Computed values

TlNpBr4 (thallium neptunium bromide) in C2/c by r2SCAN+rVV10 → layer electron affinity 3.87 eV, layer net moment 4 μB per formula unit, layer thickness between outermost nuclei 3.22 Å, layer spacing in the crystal 5.74 Å, shortest contact between layers 3.68 Å